DFT results

MACE-MPA-0 (machine-learned potential) run on CaSrSn₂O₆ (P4/mmm) finished: unit-cell volume = 136.7 Å³, number of formula units Z = 1
PBE+U run on Cr₂Ag₅O₆ (P3̄1m) finished: unit cell volume (13 atoms) = 168.6 Å³
Stillinger-Weber (force field) run on ordered ZnTe₀.₅Se₀.₅ (P4̄m2) finished: cell volume = 102.6 Å³, number of atoms in the cell = 4
DFT (PBE) run on CdPbSeTe (P3m1) finished: unit cell volume = 150.4 Å³, number of atoms in the cell = 4, volume per atom = 37.60 Å³
r2SCAN meta-GGA run on NiTi₃S₆ (R3̄) finished: cell volume V (hexagonal axes) = 515.4 Å³, number of atoms in the cell = 30, volume per atom = 17.18 Å³
r2SCAN meta-GGA run on NaTh2ScBi4 (R-3m) finished: conventional cell volume (hexagonal axes) = 798.5 Å³, number of formula units Z = 3
r2SCAN meta-GGA run on RbBeSb (P-6m2) finished: unit-cell volume (3 atoms) = 89.75 Å³
PET-OMAD-S (machine-learned potential) run on YAl₃O₆ (C2/m) finished: volume of the unit cell = 227.9 Å³, number of atoms in the cell = 20, volume per atom = 11.39 Å³
DFT (PBEsol) run on TaSiC₂ (P3m1) finished: unit cell volume (16 atoms) = 194.2 Å³, volume per atom = 12.14 Å³
PET-MAD-S 1.6 (machine-learned potential) run on PbSi₂C₂Sn (P3m1) finished: volume of the unit cell (6 atoms) = 100.8 Å³
SevenNet-0 (machine-learned potential) run on YPtAu2 (I4/mmm) finished: conventional cell volume (8 atoms) = 153.0 Å³
r2SCAN meta-GGA run on ordered SrMg₁.₂Hg₀.₈P₂ (C2/m) finished: unit cell volume (50 atoms) = 1178 Å³, volume per atom = 23.56 Å³
r2SCAN meta-GGA run on CeCu₄Al₈ (I4/mmm) finished: conventional cell volume (26 atoms) = 397.5 Å³
MACE-MPA-0 (machine-learned potential) run on Be₄Te₃O (P4̄3m) finished: unit cell volume (Z = 1) = 140.3 Å³
r2SCAN+rVV10 run on Y₃Co₂Sn₄ (P6̄) finished: unit cell volume = 191.4 Å³, number of formula units Z = 1, volume per atom = 21.26 Å³
r2SCAN+rVV10 run on NaBa7MnMo7O32 (P-4) finished: volume of the unit cell (48 atoms) = 770.4 Å³, volume per atom = 16.05 Å³
r2SCAN meta-GGA run on stannite-type Cu₂HgSnTe₄ finished: cell volume V = 484.3 Å³, number of atoms in the cell = 16
r2SCAN meta-GGA run on V₂BeB₆ (P6/mmm) finished: unit cell volume = 68.40 Å³, number of atoms in the cell = 9, volume per atom = 7.600 Å³
HSE06+D3 run on tungsten(IV) sulfide (WS₂) (P6̄m2) finished: conventional cell volume (3 atoms) = 58.06 Å³
DFT (PBEsol) run on MgScTe₂I (I4̄m2) finished: volume of the conventional unit cell (Z = 2) = 337.0 Å³
r2SCAN+rVV10 run on CaGa₂Si₂As₂ (R3̄m) finished: unit cell volume (hexagonal axes) = 917.3 Å³, number of atoms in the cell = 42
r2SCAN+rVV10 run on Co2CuAgAl4 (C222) finished: unit cell volume = 205.3 Å³, number of formula units Z = 2
vdW-DF2 run on CsIS₃ (R3m) finished: unit-cell volume (hexagonal axes) = 539.4 Å³, number of atoms in the cell = 15
DFT (PBEsol) run on Zr₄CN₃ (Pm3̄m) finished: unit cell volume = 96.16 Å³, number of formula units Z = 1
PET-MAD-S 1.6 (machine-learned potential) run on MgCdSnGeO6 (R3) finished: unit-cell volume (hexagonal axes) = 327.2 Å³, number of formula units Z = 3
r2SCAN meta-GGA run on KPuO₂(CO₃) (P6₃/mmc) finished: unit-cell volume (Z = 2) = 223.2 Å³
r2SCAN meta-GGA run on Hg₂Ge₂O₅ (C2) finished: volume of the conventional unit cell (18 atoms) = 312.1 Å³, volume per atom = 17.34 Å³
HSE06 hybrid DFT run on HfTi₃Sn₄O₁₂ (I4mm) finished: cell volume V = 548.0 Å³, number of formula units Z = 2
LAK run on Mg2SeTe (R-3m) finished: cell volume (hexagonal axes) = 286.3 Å³, number of atoms in the cell = 12
HSE06 hybrid DFT run on MgIn₂ZnF₆ (Fm3̄m) finished: cell volume V = 561.9 Å³, number of formula units Z = 4
DFT (PBE) run on HfTiSi₂ (P2₁/m) finished: volume of the unit cell = 128.9 Å³, number of formula units Z = 2
HSE06 hybrid DFT run on Si17As12 (F-43m) finished: volume of the unit cell (116 atoms) = 3065 Å³, volume per atom = 26.42 Å³